Calculated properties

compound	symmetry	system	theory	remark	result
SnAuMg6	P4/mmm	-	r²SCAN	-	reflectance (450 nm) 75 %; reflectance (550 nm) 73 %; reflectance (633 nm) 75 %; reflectance (650 nm) 75 %
Ga4Al2O9	C2/m	-	HSE	-	calculated least direct gap 4.83 eV; density 5.24 g/cm³; energy above competing phases 2 meV/atom
Ru2Er5O12	C2/m	-	r²SCAN	-	electron effective mass 7.10 m_e
IrGeTe4	P-1	-	LDA	-	density of states within about 0.4 eV of the Fermi level 0.444 states/eV per atom
Fm-3m Cu(100) on P-421m BaTe3(001)	-	-	r2SCAN+rVV10 with HSE06 band edges	this method failed a lab check: a barrier's change between two metals on one substrate	electron barrier 0.353 eV; hole barrier 1.03 eV
Au2TiHf	P4mm	at a pressure of 5 GPa	PET-OMat-S (machine-learned potential)	-	volume 17.8 Å³/atom
RuCdRbBr6	C2	-	r2SCAN+rVV10	-	electrons per atom (filled shells, Rb 4p) 6.0; band centre from the valence band top (filled shells, Rb 4p) -10.41 eV; electrons per atom (filled shells, Cd 4d) 10; band centre from the valence band top (filled shells, Cd 4d) -8.10 eV; electrons per atom (filled shells, Ru 4d) 6.7; band centre from the valence band top (filled shells, Ru 4d) -2.19 eV
TaB2(10-12)/Ba2In2O5(100) interface	-	-	r2SCAN+rVV10	-	shortest distance across 1.87 Å; interface dipole 0.75 eV
HfCaSiO5	C2/c	point defect v_O, reduced coordinates (0, 0.09, 0.25), position 4e	HSE	further charges may be stable	transition level above valence band (+2/+1) 4.09 eV; transition level below conduction band (+2/+1) 2.62 eV; transition level above valence band (+1/0) 5.11 eV; transition level below conduction band (+1/0) 1.60 eV; transition level above valence band (0/-1) 6.14 eV; transition level below conduction band (0/-1) 0.57 eV
Sn2Cd2AsP3	C2	point defect O_P, 2b site (0, 0.75, 0.5), under growth conditions most favorable to the defect	r2SCAN+rVV10 with HSE06 band edges	further charges may be stable	formation energy with Fermi level in mid gap 1.65 eV
Zr2SeS2	C2/c	-	r²SCAN	-	volume 21.3 Å³/atom
Ba2ZnBi2(110)/NaYS2(0001) interface	-	-	r2SCAN+rVV10	-	work of separation 0.740 J/m²; shortest distance across 2.94 Å; interface dipole 1.57 eV
MoMn3As3	P4/nmm	-	r2SCAN+rVV10	-	volume 16.1 Å³/atom
Zn5Pd2Mg	Pbam	-	r²SCAN	-	width of hyperbolic range 0.00 eV; mean interband ε2 from 800 to 2500 nm 22
SnCs2Br2F4	I4/mmm	-	r2SCAN+rVV10 shifted to the HSE06 gap	-	refractive index at 589 nm (across c) 1.63; refractive index at 589 nm (along c) 1.75
Eu4N2BrCl	P-6m2	-	r²SCAN	-	site moments (N) -0.23 μB
Sn2SrBa3Te6	Cm	-	HSE	doubtful: it includes the strain energy of another functional's geometry	energy of mixing from Ba2SnTe3 and Sr2SnTe3 in the P-3m1 structure 1.657 meV/atom
Bi	I4/mmm	-	r2SCAN+rVV10	-	exfoliation energy 37.7 meV/Å²; exfoliation energy 200 meV/atom; layer states at Fermi level 0.37 per eV per atom; layer work function 3.78 eV; layer thickness between outermost nuclei 2.96 Å
beta-potassium hexafluoroaluminate	I4/m	-	r²SCAN	-	lattice constant a 13.286 Å; lattice constant c 8.584 Å
NbLaNaKO5	P4/nmm	-	r²SCAN	-	electron density of states mass 0.97 m_e; effective density of conduction states at 300 K 2.4e+19 per cm³; distance to the next conduction band 0.42 eV; hole mass 2.5 m_e; hole density of states mass 11 m_e; effective density of valence states at 300 K 8.6e+20 per cm³
In2ZnAg2S5	Cm	-	r2SCAN+rVV10	-	magnetic moment 0.00 μB/atom
Hg2Rb2TeSe	C2/m	-	r²SCAN	-	formation energy -0.71 eV/atom
Mg11Mn2O13	Immm	-	r2SCAN+U	-	nearest neighbours (Mg–O) 2.08 Å; nearest neighbours (Mn–O) 2.12 Å
Sr4SbBr5	Immm	-	r2SCAN+rVV10	-	calculated least direct gap with spin-orbit coupling 1.59 eV
GaSI	Pca2_1	-	HSE	-	calculated band gap 3.22 eV
HgBeS2	Pmn21	-	r²SCAN	-	strongest infrared line 529 cm-1; strongest infrared line's intensity 662 km/mol; total infrared intensity 2159 km/mol; highest polar longitudinal frequency 590 cm-1
Hg0.125Mg0.875Se/ZnSe0.25Te0.75 on MgS0.0625Se0.9375(001)	-	-	HSE06 + SOC	-	electron barrier from the first layer into the second 0.554 eV; hole barrier from the first layer into the second -1.324 eV; calculated first layer's gap 2.633 eV; calculated second layer's gap 1.863 eV
RhCaGeSi2	I4mm	-	r²SCAN	-	mean Bader charge (Ca) 1.40 e; mean Bader charge (Rh) -1.53 e; mean Bader charge (Ge) -0.57 e; mean Bader charge (Si) 0.35 e
PtHfO4	I4_1md	-	TM	-	electron effective mass 0.92 m_e
CuPtZrMg	F-43m	-	r²SCAN	-	nearest neighbours (Mg–Cu) 2.79 Å; nearest neighbours (Mg–Pt) 2.79 Å; nearest neighbours (Zr–Pt) 2.79 Å
nickel tellurite	P6_3	-	r2SCANh	-	calculated band gap 4.20 eV
TmAgW2O8	P2/c	-	HSE	-	density 8.37 g/cm³; energy above competing phases 35 meV/atom